First-principles data

NbCrMnAl intermetallic (space group F-43m); r²SCAN; reflectance at 450 nm 55 %; reflectance at 550 nm 54 %; reflectance at 633 nm 55 %; reflectance at 650 nm 55 %
Ba4CuAg3 intermetallic (space group Pmm2); r²SCAN; reflectance at 450 nm 41 %; reflectance at 550 nm 51 %; reflectance at 633 nm 56 %; reflectance at 650 nm 58 %
IrAuIn4 intermetallic (space group P4/mmm); r²SCAN; reflectance at 450 nm 47 %; reflectance at 550 nm 46 %; reflectance at 633 nm 64 %; reflectance at 650 nm 67 %
Sc2HfZr6 (space group C2/m); r²SCAN; reflectance at 450 nm 56 %; reflectance at 550 nm 59 %; reflectance at 633 nm 60 %; reflectance at 650 nm 59 %
P (space group Pmna); r2SCAN+rVV10; reflectance at 450 nm 34 %; reflectance at 550 nm 34 %; reflectance at 633 nm 34 %; reflectance at 650 nm 33 %
Ac2Au3Al4Sn intermetallic (space group P-4m2); r²SCAN; reflectance at 450 nm 52 %; reflectance at 550 nm 52 %; reflectance at 633 nm 52 %; reflectance at 650 nm 53 %
As2 Ba1 O1 Zr2 (space group P4/mmm); r²SCAN; reflectance at 450 nm 36 %; reflectance at 550 nm 29 %; reflectance at 633 nm 29 %; reflectance at 650 nm 30 %
ScCu intermetallic (space group Cmcm); r²SCAN; reflectance at 450 nm 40 %; reflectance at 550 nm 52 %; reflectance at 633 nm 64 %; reflectance at 650 nm 65 %
Y2Ni3Rh intermetallic (space group R-3m); r²SCAN; reflectance at 450 nm 58 %; reflectance at 550 nm 61 %; reflectance at 633 nm 58 %; reflectance at 650 nm 58 %
C2 P1 S1 Sc4 (space group P-6m2); r²SCAN; reflectance at 450 nm 41 %; reflectance at 550 nm 39 %; reflectance at 633 nm 36 %; reflectance at 650 nm 36 %
Ir7Zn intermetallic (space group Fm-3m); r²SCAN; reflectance at 450 nm 73 %; reflectance at 550 nm 74 %; reflectance at 633 nm 75 %; reflectance at 650 nm 76 %
Cu8Ag intermetallic (space group I4/mmm); r²SCAN; reflectance at 450 nm 58 %; reflectance at 550 nm 67 %; reflectance at 633 nm 73 %; reflectance at 650 nm 75 %